DFT results

| Formula | Symmetry | Method | Remark | Net moment per formula unit [μB] |
|---|---|---|---|---|
| CrCo3 | P-6m2 | OFR2 | - | 2.79 |
| hexagonal lanthanum chloride | - | r2SCAN0 | - | 0.00 |
| CoCu3 | C2/c | r2SCAN meta-GGA | another spin order may be lower | 1.80 |
| orthorhombic FeNi2 | Immm | r2SCAN meta-GGA | - | 4.21 |
| Y2ZnNiSe5 | Cmc21 | r2SCAN+rVV10 | - | 0.00 |
| orthorhombic RePt2 | Immm | r2SCAN meta-GGA | - | 0.00 |
| orthorhombic ReMnGe2 | Pmn21 | r2SCAN meta-GGA | - | 0.00 |
| monoclinic Zn2Al2PN5 | Pc | r2SCAN+rVV10 | - | 0.00 |